Simulation summary

Rh₃In₅GaTe (Fmm2) by RPBE (remark: −1.57 eV and −1.53 eV on other faces) -> adsorption energy of CO by RPBE -1.32 eV
Pd2BiTe (P-6m2), (10-10) surface by RPBE -> adsorption energy of CO by RPBE -0.68 eV, adsorption energy of COOH by RPBE 0.26 eV, adsorption energy of CO less that of COOH by RPBE -0.94 eV
SnGe (F-43m), (100) surface by RPBE -> adsorption energy of CO by RPBE -0.40 eV, adsorption energy of COOH by RPBE -0.48 eV, adsorption energy of CO less that of COOH by RPBE 0.08 eV